r2SCAN meta-GGA predicts that intermetallic Sc$_3$Pd$_2$Pt (P$\bar{3}$m1) has an average volume per atom of 17.8 Å^3/atom.